According to r2SCAN and r2SCAN+rVV10, monoclinic BaGeS3 (No. 14) has an electronic dielectric constant of 4.97, an ionic dielectric constant ε_ion of 8.54, a n of 2.23, a birefringence Δn of 0.188, a sub-bandgap reflectance of 0.145 and an electronic polarisability of 18.0 Å³ per formula unit.
At the mBJ level, CdHg2ZnS3Se (Pm) shows a hole effective mass m_h* harmonically averaged over directions of 0.452 m₀.